Simulation summary

## Ag2LaZn5 (Immm, #71)
DFT (r2SCAN) results
Drude plasma energy ħΩ_p: 5.47 eV
root mean square (RMS) electron velocity on the Fermi surface: 6.89 ×10⁵ m/s
ρ0λ product: 11.9 ×10⁻¹⁶ Ω m²
minimum plasma frequency: 4.27 eV
ħω_p (max): 6.24 eV
ρλ product along the best axis: 8.84 ×10⁻¹⁶ Ω m²

## AlFe3Ni6 (P21/m, #11)
DFT (r2SCAN) results
Drude plasma energy ħΩ_p: 4.52 eV
root mean square (RMS) electron velocity on the Fermi surface: 3.91 ×10⁵ m/s
ρ0λ product: 13.3 ×10⁻¹⁶ Ω m²
minimum plasma frequency: 4.24 eV
ħω_p (max): 4.72 eV
ρλ product along the best axis: 9.59 ×10⁻¹⁶ Ω m²

## CoSiZr2 (Pmc21, #26)
DFT (r2SCAN) results
Drude plasma energy ħΩ_p: 1.75 eV
root mean square (RMS) electron velocity on the Fermi surface: 2.05 ×10⁵ m/s
ρ0λ product: 34.9 ×10⁻¹⁶ Ω m²
minimum plasma frequency: 1.67 eV
ħω_p (max): 1.84 eV
ρλ product along the best axis: 33.0 ×10⁻¹⁶ Ω m²

## Sc4Ir2Al (R-3m)
DFT (r2SCAN) results
Drude plasma energy ħΩ_p: 3.06 eV
root mean square (RMS) electron velocity on the Fermi surface: 3.62 ×10⁵ m/s
ρ0λ product: 19.3 ×10⁻¹⁶ Ω m²
minimum plasma frequency: 3.03 eV
ħω_p (max): 3.13 eV
ρλ product along the best axis: 18.2 ×10⁻¹⁶ Ω m²

## Hg3Tl (Pm-3m, #221)
DFT (r2SCAN) results
Drude plasma energy ħΩ_p: 6.64 eV
root mean square (RMS) electron velocity on the Fermi surface: 12.6 ×10⁵ m/s
ρ0λ product: 14.4 ×10⁻¹⁶ Ω m²

## BaAu4Al8Ge (P4mm)
DFT (r2SCAN) results
Drude plasma energy ħΩ_p: 4.39 eV
root mean square (RMS) electron velocity on the Fermi surface: 7.45 ×10⁵ m/s
ρ0λ product: 20.1 ×10⁻¹⁶ Ω m²
minimum plasma frequency: 1.97 eV
ħω_p (max): 5.19 eV
ρλ product along the best axis: 14.5 ×10⁻¹⁶ Ω m²

## Ba2Mg5Zn12 (R-3m, #166)
DFT (r2SCAN) results
Drude plasma energy ħΩ_p: 3.24 eV
root mean square (RMS) electron velocity on the Fermi surface: 4.96 ×10⁵ m/s
ρ0λ product: 24.8 ×10⁻¹⁶ Ω m²
minimum plasma frequency: 3.11 eV
ħω_p (max): 3.31 eV
ρλ product along the best axis: 24.0 ×10⁻¹⁶ Ω m²

## GeLa12Si6 (Im-3, #204)
DFT (r2SCAN) results
Drude plasma energy ħΩ_p: 0.99 eV
root mean square (RMS) electron velocity on the Fermi surface: 1.38 ×10⁵ m/s
ρ0λ product: 80.6 ×10⁻¹⁶ Ω m²